[r2SCAN+rVV10 shifted to the HSE06 gap] orthorhombic RbKUS4 (space group #63): refractive index at long wavelengths = 2.58, electronic permittivity = 6.65, refractive index at 589 nm = 1.96, birefringence at long wavelengths = 0.232, birefringence at 589 nm = 1.458, onset of direct absorption at 1 per μm = 1.47 eV
[r2SCAN+rVV10 and r2SCAN] monoclinic Cu2As4S3Cl2 (space group #11): mean longitudinal polar phonon = 21 meV
[r2SCAN+rVV10] monoclinic FrCu2Cl6 (space group #12): electron mass (along a) = 0.59 m_e
[r2SCAN+D4] tetragonal Fr2AgBiBr2Cl4 (space group #139): lowest optical phonon at the zone centre (negative if imaginary) = 17.25 cm⁻¹, mean electronic relative permittivity = 4.123, long-wavelength refractive index (mean over directions) = 2.030, birefringence (extraordinary less ordinary index) = 0.136
[r2SCAN+rVV10] hexagonal BiNi2Te2 (space group #194): layer strain when freed = -0.9 %, layer spacing in the crystal = 8.00 Å, shortest contact between layers = 3.69 Å
[r2SCAN meta-GGA] tetragonal MnZn2 (space group #141): interband ε2 (0.5 eV) = 73, interband ε2 (0.75 eV) = 50, interband ε2 (1 eV) = 35, interband ε2 (1.25 eV) = 30, interband ε2 (1.5 eV) = 31, interband ε2 (2 eV) = 22
[r2SCAN+rVV10] monoclinic C16H12FeN8 (space group #15): electron effective mass = 5.20 m_e
[r2SCAN meta-GGA] Ti4SbPN2 (space group P-6m2): computed band gap = 0.0 eV
[r2SCAN+U] TaMo2O8 (space group Cm): formation energy = -2.3 eV/atom
[r2SCAN+U] monoclinic CoPO4·H2O (space group #15): computed band gap = 1.5 eV
[r2SCAN+rVV10] silicon-antimony-tellurium-sulfur glass (23 at.% Si, 5 at.% Sb, 10 at.% Te and 62 at.% S) (remark: a learned potential made the glass): density = 2.610 g/cm³, Young's modulus = 11.607 GPa, mean coordination = 2.550, mean bond length = 2.234 Å, formation energy = -0.456 eV/atom
[r2SCAN meta-GGA] orthorhombic Tm2Pt (space group #62): states at the Fermi level per eV per atom of its element (Tm 5d) = 0.90, states at the Fermi level per eV per atom of its element (Pt 5d) = 0.13
[r2SCAN+U+rVV10] monoclinic KTl2NiBr6 (space group #14): states at Fermi level with spin-orbit coupling = 0.54 per eV per atom
[r2SCAN meta-GGA] BaSb2B4O12 (space group C2/c): electron Frohlich coupling = 3.42, electron polaron binding = 173 meV, electron polaron mass = 1.5 m_e, hole Frohlich coupling = 8.24, mean longitudinal polar phonon = 48 meV
[HSE06 hybrid DFT] tetragonal Mg2La2Sb2As (space group #139): formation energy = -1.0 eV/atom
[HSE06 + spin-orbit coupling] cubic PbSe2 (space group #205), electrons as charge carriers: highest power factor over relaxation time (300 K) = 23 ×10¹⁰ W/(m K² s), highest power factor over relaxation time (600 K) = 35 ×10¹⁰ W/(m K² s), highest power factor over relaxation time (900 K) = 42 ×10¹⁰ W/(m K² s)